Formula, Space group, Theory, Result
PdAg5Au6 intermetallic, "C2/m, monoclinic", DFT-r2SCAN, interband part of Im ε(ω) at a photon energy of 3 eV 6.1; interband part of Im ε(ω) at a photon energy of 5 eV 4.6
ZrTi2TaN4, P2/m, DFT-r2SCAN, interband part of Im ε(ω) at a photon energy of 0.5 eV 62; interband part of Im ε(ω) at a photon energy of 0.75 eV 16; interband part of Im ε(ω) at a photon energy of 1 eV 8.0; interband part of Im ε(ω) at a photon energy of 1.25 eV 5.4; interband part of Im ε(ω) at a photon energy of 1.5 eV 4.4; interband part of Im ε(ω) at a photon energy of 2 eV 2.5
La5B2N6, C2/m, DFT-r2SCAN, interband part of Im ε(ω) at a photon energy of 0.5 eV 0.00; interband part of Im ε(ω) at a photon energy of 0.75 eV 0.71; interband part of Im ε(ω) at a photon energy of 1 eV 6.4; interband part of Im ε(ω) at a photon energy of 1.25 eV 4.1; interband part of Im ε(ω) at a photon energy of 1.5 eV 3.9; interband part of Im ε(ω) at a photon energy of 2 eV 2.8
rhodium zirconium silicide Rh2ZrSi, "Cmcm, orthorhombic", DFT-r2SCAN, interband part of Im ε(ω) at a photon energy of 3 eV 16; interband part of Im ε(ω) at a photon energy of 5 eV 9.1
Zr4Ni2Ga5 intermetallic, "P2/m, monoclinic", DFT-r2SCAN, interband part of Im ε(ω) at a photon energy of 0.5 eV 64; interband part of Im ε(ω) at a photon energy of 0.75 eV 47; interband part of Im ε(ω) at a photon energy of 1 eV 31; interband part of Im ε(ω) at a photon energy of 1.25 eV 26; interband part of Im ε(ω) at a photon energy of 1.5 eV 23; interband part of Im ε(ω) at a photon energy of 2 eV 23
titanium vanadium boride Ti4VB6, "Cmmm, orthorhombic", DFT-r2SCAN, interband part of Im ε(ω) at a photon energy of 3 eV 15; interband part of Im ε(ω) at a photon energy of 5 eV 9.0
PdRh2Se4, C2/m, DFT-r2SCAN, interband part of Im ε(ω) at a photon energy of 0.5 eV 32; interband part of Im ε(ω) at a photon energy of 0.75 eV 31; interband part of Im ε(ω) at a photon energy of 1 eV 28; interband part of Im ε(ω) at a photon energy of 1.25 eV 26; interband part of Im ε(ω) at a photon energy of 1.5 eV 21; interband part of Im ε(ω) at a photon energy of 2 eV 19
Ta3NbV8 intermetallic, "P3m1, trigonal", DFT-r2SCAN, interband part of Im ε(ω) at a photon energy of 3 eV 20; interband part of Im ε(ω) at a photon energy of 5 eV 17
Cu5Au7Sn intermetallic, "Imm2, orthorhombic", DFT-r2SCAN, interband part of Im ε(ω) at a photon energy of 3 eV 9.3; interband part of Im ε(ω) at a photon energy of 5 eV 5.2
Au3In2Sn intermetallic, "P2_1/m, monoclinic", DFT-r2SCAN, interband part of Im ε(ω) at a photon energy of 3 eV 4.9; interband part of Im ε(ω) at a photon energy of 5 eV 3.5
Y3Mg3CuZnAl, "P-6, hexagonal", DFT-r2SCAN, interband part of Im ε(ω) at a photon energy of 0.5 eV 71; interband part of Im ε(ω) at a photon energy of 0.75 eV 41; interband part of Im ε(ω) at a photon energy of 1 eV 34; interband part of Im ε(ω) at a photon energy of 1.25 eV 28; interband part of Im ε(ω) at a photon energy of 1.5 eV 29; interband part of Im ε(ω) at a photon energy of 2 eV 19
Y6GeSe2S3, "C2/m, monoclinic", DFT-r2SCAN, interband part of Im ε(ω) at a photon energy of 0.5 eV 63; interband part of Im ε(ω) at a photon energy of 0.75 eV 22; interband part of Im ε(ω) at a photon energy of 1 eV 8.0; interband part of Im ε(ω) at a photon energy of 1.25 eV 3.9; interband part of Im ε(ω) at a photon energy of 1.5 eV 2.6; interband part of Im ε(ω) at a photon energy of 2 eV 3.1
copper cobalt selenide Cu2CoSe4, "C2/m, monoclinic", DFT-r2SCAN, interband part of Im ε(ω) at a photon energy of 3 eV 7.3; interband part of Im ε(ω) at a photon energy of 5 eV 4.9
MoGeAs, "C2/m, monoclinic", DFT-r2SCAN, interband part of Im ε(ω) at a photon energy of 3 eV 22; interband part of Im ε(ω) at a photon energy of 5 eV 17
nickel tin boride Ni6Sn2B, "Fm-3m, cubic", DFT-r2SCAN, interband part of Im ε(ω) at a photon energy of 3 eV 7.7; interband part of Im ε(ω) at a photon energy of 5 eV 12
silver palladium gold oxide AgPd2AuO4, "P2/m, monoclinic", DFT-r2SCAN, interband part of Im ε(ω) at a photon energy of 3 eV 7.8; interband part of Im ε(ω) at a photon energy of 5 eV 6.7